Simulation summary

Mg2TiAu3 (space group P4/mmm); PBEsol; unit cell volume: 102.5 Å³; number of atoms in the cell: 6